{"formula": "rutile magnesium fluoride", "sg": "No. 136", "xc": "PET-OMAD-S (machine-learned potential)", "unit-cell volume (6 atoms) [Å³]": 65.91, "volume per atom [Å³]": 10.99}
{"formula": "CPb2Si", "sg": "No. 115", "xc": "PBEsol", "cell volume V [Å³]": 95.24, "number of atoms in the cell": 4}
{"formula": "CsS2Sb", "sg": "No. 14", "xc": "optB88-vdW", "unit cell volume [Å³]": 523.0, "number of atoms in the cell": 16, "volume per atom [Å³]": 32.69}
{"formula": "CuAu-type GaInP2", "xc": "PET-MAD-S 1.6+D3(BJ) (machine-learned potential)", "conventional cell volume [Å³]": 90.17, "number of atoms in the cell": 4}
{"formula": "La2Ni2Sn", "sg": "Cmmm", "xc": "r²SCAN", "unit cell volume [Å³]": 229.2, "number of formula units Z": 2, "volume per atom [Å³]": 22.92}
{"formula": "Ge4Rh6Y", "sg": "No. 187", "xc": "PBEsol", "volume of the conventional unit cell [Å³]": 166.7, "number of formula units Z": 1}
{"formula": "MAX-phase CGaV2", "xc": "MACE-MPA-0 (machine-learned potential)", "unit cell volume [Å³]": 95.71, "number of formula units Z": 2}
{"formula": "K2Li3I5", "sg": "C2/m", "xc": "HSE06", "volume of the unit cell [Å³]": 705.6, "number of formula units Z": 2}
{"formula": "AlF6Tl", "sg": "No. 74", "xc": "r²SCAN", "volume of the conventional unit cell [Å³]": 587.2, "number of formula units Z": 4}
{"formula": "Co3MoNi3", "sg": "No. 146", "xc": "r²SCAN", "volume of the conventional unit cell (hexagonal axes, 21 atoms) [Å³]": 237.3}
{"formula": "MgSeTe4Zn4", "sg": "No. 44", "xc": "MACE-MPA-0 (machine-learned potential)", "cell volume (20 atoms) [Å³]": 586.6}
{"formula": "Hf3Si8Ti4Zr", "sg": "No. 6", "xc": "PBEsol", "volume of the unit cell (16 atoms) [Å³]": 251.4, "volume per atom [Å³]": 15.71}